cubic Y4Pd12P [Im-3m]
functional: r²SCAN
number of 4d electrons per yttrium atom in filled states: 1.9
yttrium 4d band centre (filled states only, Fermi level at zero): -3.41 eV
number of 4d electrons per palladium atom in filled states: 9.3
palladium 4d band centre (filled states only, Fermi level at zero): -3.51 eV
number of 3p electrons per phosphorus atom in filled states: 3.5
phosphorus 3p band centre (filled states only, Fermi level at zero): -5.67 eV

orthorhombic Li2SbAsS4 [Imma], recoil-free γ-ray resonance absorption by antimony-121
functional: r²SCAN
Sb isomer shift δ (vs. InSb): -9.14 mm/s
e²qQ for Sb: 0.79 mm/s
zz component of the Sb electric-field-gradient tensor in its principal axis system: -1.80 ×10²¹ V/m²
η_Q(Sb): 0.26

rhombohedral RbCo2SbCl8 [R-3]
functional: r2SCAN+U+rVV10
splitting between the top valence band and the next same-spin band: 0.08 eV

rhombohedral InGeTe [R-3m], orbitals: Ge In Te
functional: r2SCAN+rVV10
E_exf: 16.0 meV Å⁻²
relative Ge-s weight at the valence band edge of the isolated layer: 0.00 %
monolayer VBM Ge(p) fraction: 27 %
relative In-s weight at the valence band edge of the isolated layer: 8 %
monolayer VBM In(p) fraction: 12 %
relative Te-s weight at the valence band edge of the isolated layer: 0.00 %

PtI3 [C2/c]
functional: r2SCAN+rVV10 shifted to the HSE06 gap
static refractive index n(0): 3.56
high-frequency dielectric constant ε_∞: 12.7
refractive index n (λ = 589 nm): 3.75
zero-frequency electronic birefringence Δn(0): 0.635
birefringence at a wavelength of 589 nm: 0.433
absorption threshold for vertical transitions at α = 1 μm⁻¹: 1.29 eV

NiO2 [P63mc]
functional: r2SCAN+U+rVV10
shear elastic modulus: 53.8 GPa
Young modulus: 134 GPa
Poisson's ratio: 0.24
mass per unit volume: 5.21 g/cm3
bulk modulus under hydrostatic loading: 46.3 GPa
universal anisotropy factor A_U: 13

EuZn2P2 [P-3m1]
functional: r²SCAN
slope of ln(magnetic moment) vs. ln(volume): 0.00
bulk modulus under hydrostatic loading: 71.8 GPa

monoclinic Mn2Ag2AsS6 [C2/m], FM state
functional: HSE
magnetic moment: 0.64 μB per atom

kesterite-type Cu2ZnSnS4, Mg replacing Cu (Mg_Cu), multiplicity 2, Wyckoff letter c, fractional position 0, 0.5, 0.25
functional: HSE
remark: further charges may be stable
trap level E_t − E_v (+1/0): 1.29 eV
trap depth E_c − E_t (+1/0): 0.02 eV

BaC2S2O6F6 [C2/c]
functional: r2SCAN+rVV10
average on-site force constant of Ba: 87 N/m
average on-site force constant of C: 765 N/m
average on-site force constant of S: 1247 N/m
average on-site force constant of O: 382 N/m
average on-site force constant of F: 280 N/m

rock-salt ZnPo
functional: GGA-PBEsol
isotropic aggregate V_P: 3.019 km s⁻¹
isotropic aggregate V_S: 1.460 km s⁻¹
θ_D^el: 167.3 K

rhombohedral Ca2Ir3As [R-3m]
functional: HSE
atomic volume: 17.6 Å³ per atom

monoclinic Li(XeF2)3(AsF6) [P2_1]
functional: r2SCAN+rVV10 shifted to the HSE06 gap
static refractive index n(0): 1.58
high-frequency dielectric constant ε_∞: 2.51
refractive index n (λ = 589 nm): 1.61
zero-frequency electronic birefringence Δn(0): 0.079
birefringence at a wavelength of 589 nm: 0.086
ν_d: 38

SrAlRuO6 [P312], at 600 K
functional: r²SCAN
phonon frequency below which 50% of the heat is carried: 57 cm^-1
phonon frequency below which 90% of the heat is carried: 258 cm^-1

tetragonal Pd4AuZn5 [P4/mmm]
functional: r²SCAN
ρλ product along the least favorable axis: 13.0 ×10⁻¹⁶ Ω m²

cubic Cu3PTe4 [P-43m]
functional: AM05+SOC
average DOS within approximately ±0.2 eV of the Fermi level: 0.399 states/eV per atom

cubic DyPtSb [F-43m]
functional: r²SCAN
remark: signs depend on the cell's orientation
piezoelectric charge coefficient d14: 6.2 pC/N

cubic Fr2LiLuCl6 [Fm-3m]
functional: r2SCAN+rVV10 shifted to the HSE06 gap
static refractive index n(0): 1.75
high-frequency dielectric constant ε_∞: 3.07
refractive index n (λ = 589 nm): 1.78
ν_d: 48
absorption threshold for vertical transitions at α = 1 μm⁻¹: 6.83 eV
calculated absorption onset relative to the band gap: 0.07 eV

C15H17N3 [P-1]
functional: r2SCAN+rVV10
formation enthalpy: -0.01 eV/atom

chalcopyrite CdSiP2, O replacing P (O_P)
functional: HSE
remark: further charges may be stable
trap level E_t − E_v (+1/-1): 1.73 eV
trap depth E_c − E_t (+1/-1): 0.28 eV

Zr6CuGa2 [P-62m]
functional: r²SCAN
absorptive part of the interband relative permittivity at 3 eV: 12
absorptive part of the interband relative permittivity at 5 eV: 9.6

hexagonal Sr4Nb2O9 [P6_3/m], Li replacing Sr (Li_Sr), 4f site at (1/3, 2/3, 0.14)
functional: r2SCAN with HSE06 band edges
remark: further charges may be stable
ZPL energy for electron capture by the 0 charge state: 4.32 eV
relaxation energy E_rel (electron capture, initial charge 0): 1.59 eV
average phonon energy ⟨ħω⟩ for electron trapping at a defect of charge 0: 54 meV
Huang–Rhys factor (lower bound) for electron capture in the 0 charge state: 29.5
classical barrier for nonradiative electron capture in the 0 charge state: 1.17 eV
vertical emission energy for radiative electron capture by the 0 state: 2.73 eV

tetragonal V4Ru5Ge [P4/mmm]
functional: r2SCAN + spin-orbit coupling
magnetocrystalline anisotropy constant: 0.11 MJ/m³
magnetic anisotropy energy (MAE): 0.023 meV per magnetic atom
magnetocrystalline anisotropy field μ₀H_A: 0.96 T
magnetic hardness parameter κ: 1.30
upper bound on (BH)_max: 16 kJ/m³
magnetic polarization J (spin only): 0.28 T

Y3Ru3Ga [Cmcm]
functional: r²SCAN
formation enthalpy: -0.45 eV/atom